Computed values

* K₂UO₄ [I4/mmm]: AMSET without the carriers' screening of phonons (r²SCAN's bands fitted to HSE06's, with spin-orbit coupling) share of polar phonons in the pure crystal's scattering of electrons at 900 K 99 %, ratio of the best axis's peak power factor with electrons at 900 K by AMSET to the worst axis's at that doping 1000, peak power factor with electrons at 900 K by AMSET along the best axis 1.8 μW/(cm K²), conductivity with 10¹⁹ electrons per cm³ at 900 K by AMSET 1 S/cm, mobility with 10¹⁹ electrons per cm³ at 900 K by AMSET 0.0 cm²/(V s)